DFT results

[r2SCAN meta-GGA] Al1 Ga1 Na2 O4 (P2/m, monoclinic): unit cell volume = 78.48 Å³, number of atoms in the cell = 8, volume per atom = 9.810 Å³
[vdW-DF-cx] 1T-SnSe₂ (P3̄m1, trigonal): conventional cell volume = 77.07 Å³, number of atoms in the cell = 3
[r2SCAN+D3(BJ)-ATM] anti-PbCl2-type Rb₂Te: unit cell volume = 544.2 Å³, number of atoms in the cell = 12
[DFT (PBEsol)] Hf2V3Rh (R-3m): unit cell volume (hexagonal axes) = 283.4 Å³, number of formula units Z = 3
[r2SCAN+rVV10] Bi1 Fe1 Ni2 (Fm3̄m, cubic): unit-cell volume (16 atoms) = 228.0 Å³
[LAK] CsCl-type LiMg: unit cell volume (Z = 1) = 40.51 Å³
[SevenNet-l3i5 (machine-learned potential)] L12 YPt₃: cell volume V = 70.42 Å³, number of atoms in the cell = 4
[SOGGA] As3 Ga1 In6 Sb4 (Cm, monoclinic): cell volume V = 853.1 Å³, number of atoms in the cell = 28, volume per atom = 30.47 Å³
[PET-OMAD-S (machine-learned potential)] ordered Hf₀.₁₂₅Ti₀.₈₇₅S (P6̄m2, hexagonal): unit cell volume (16 atoms) = 234.2 Å³, volume per atom = 14.64 Å³
[DFT-LDA] Si1 Sn1 (P6₃mc, hexagonal): unit cell volume = 212.5 Å³, number of formula units Z = 4
[PET-OMat-S (machine-learned potential)] Fe2 N3 (P3̄m1, trigonal): volume of the conventional unit cell (Z = 1) = 40.02 Å³
[PBE+D3(BJ)] Hf2ZrTiS8 (C2/m): volume of the conventional unit cell = 498.6 Å³, number of formula units Z = 2
[r2SCAN meta-GGA] Mn6 O20 Sr7 (Amm2, orthorhombic): unit-cell volume (Z = 2) = 836.9 Å³, volume per atom = 12.68 Å³
[HSEsol] Al1 Li4 Lu1 N6 Si1 Sr2 (Cm, monoclinic): cell volume = 367.2 Å³, number of atoms in the cell = 30, volume per atom = 12.24 Å³
[DFT (PBEsol)] Pb6 S5 Se1 (C2/m, monoclinic): unit-cell volume = 627.8 Å³, number of formula units Z = 2
[PET-OMat-S (machine-learned potential)] Ag1 Li1 Se1 (P2₁, monoclinic): cell volume V = 230.7 Å³, number of formula units Z = 4
[DFT (PBE)] Ir3 Pd1 (Pm3̄m, cubic): unit-cell volume = 58.58 Å³, number of atoms in the cell = 4
[r2SCAN+U] I1 Mo1 Na3 O4 (P4/nmm, tetragonal): volume of the unit cell (Z = 2) = 333.7 Å³
[r2SCAN-L] Mg1 Pt3 (Cmmm, orthorhombic): unit cell volume = 124.7 Å³, number of atoms in the cell = 8
[r2SCAN meta-GGA] RbO2 (C2/c): conventional cell volume = 226.2 Å³, number of formula units Z = 4, volume per atom = 18.85 Å³
[r2SCAN meta-GGA] Mo4 Ta1 Ti1 (P2/m, monoclinic): unit cell volume (Z = 1) = 96.38 Å³, volume per atom = 16.06 Å³
[r2SCAN+rVV10] LaMgAgP2 (P3m1): cell volume V = 109.4 Å³, number of atoms in the cell = 5
[DFT (PBEsol)] Pb1 Pd5 Sb1 (P4/mmm, tetragonal): volume of the conventional unit cell (Z = 1) = 121.9 Å³
[r2SCAN meta-GGA] O3 Rh1 Sr1 (I4/mcm, tetragonal): unit cell volume (Z = 4) = 242.2 Å³